* Eu2O2(SO4) (europium oxysulfate) (#15): r2SCAN calculated density 6.41 g/cc, energy above the convex hull of competing phases -75 meV atom⁻¹, cohesive energy per atom 5.27 eV/atom, Fermi-level density of states 0.11 per eV per atom
* CsMnF4 (#127): r2SCAN (remark: the magnetic order is undecided) net spin moment 0.67 μB per atom
* ThAuGe (P3m1): isotropic Eliashberg theory in PBEsol isotropic Eliashberg T_c 3.1 K
* BaMgTe2 (#122): HSEsol calculated band-gap energy 2.33 eV
* CaY2O4 (#227): r2SCAN calculated density 4.23 g/cc, energy above the convex hull of competing phases 57 meV atom⁻¹, cohesive energy per atom 6.73 eV/atom
* LiMg2IO6 (#146): r2SCAN V/N 10.7 Å³/atom
* InGaN2 (P-4m2), -2.4% uniaxial strain along [001]: PBEsol Debye characteristic temperature from elastic data 463.9 K
* As (Cmce), sheet, 3 layers: rev-vdW-DF2 (remark: doubtful: the k-mesh, or the interpolation on it, may be too coarse) cleaving energy 0.52 J/m^2
* zinc-blende AlAs (F-43m): LDA calculated band-gap energy 1.31 eV [measured: band gap 2.2 eV (zinc blende, 300 K)]
* InTaS2Se2 (#6), 2D sheet, 2 layers: PET-OMAD-S+D3(BJ) (machine-learned potential) cleaving energy 0.73 J/m^2
* antifluorite Rb2S (Fm-3m), at 2 GPa: LDA wavenumber of the lowest-lying optical phonon at the Brillouin zone centre (negative if imaginary) 96.46 1/cm, ε_∞ (isotropic average) 3.460, orientationally averaged refractive index in the long-wavelength limit 1.860, birefringence (n_e − n_o) 0.000
* HfTi2S6 (R-3): r2SCAN formation energy from the elements -1.59 eV/atom
* Sr3CrN3 (P63/m): PBE V/N 19.8 Å³/atom
* NaCaIBr2 (#2): DD-RSH-CAM with spin-orbit coupling calculated excess of the smallest direct bandgap over the fundamental bandgap at the DD-RSH-CAM level 0.00 eV
* Si2CGe (Pm), -2.25% biaxial strain in the (001) plane: PBE D(E) averaged from about 0.4 eV below to about 0.4 eV above E_F 0.141 states/eV per atom, strain energy 13.47 meV atom⁻¹, mean biaxial stress (tension positive) -6.282 GPa
* Co2TiSi (#225): r2SCAN shear elastic modulus 117.3 GPa, tensile modulus 298 GPa
* SmSI (#59): r2SCAN+rVV10 formation energy from the elements -2.06 eV/atom
* HfSiC2 (#160): PBEsol formation energy from the elements -0.01 eV/atom
* V3GaN (#63), no spin: r2SCAN shear elastic modulus 86 GPa, tensile modulus 226 GPa
* MgH4ZnO4 (#10), 2D sheet, 1 layer: MACE-MPA-0+D3(BJ) (machine-learned potential) cleaving energy 0.41 J/m^2
* ThGeO4 (I41/a): HSE06 calculated min. direct gap 6.02 eV
* CoAl2F9 (#164): r2SCAN+U calculated band-gap energy 2.29 eV
* SnPO4 (#5): r2SCAN+rVV10 calculated density 4.33 g/cc, energy above the convex hull of competing phases 37 meV atom⁻¹, cohesive energy per atom 5.22 eV/atom
* U2NSe2 (#62): r2SCAN+rVV10 min(E_non-FM) − E_FM 34 meV per magnetic atom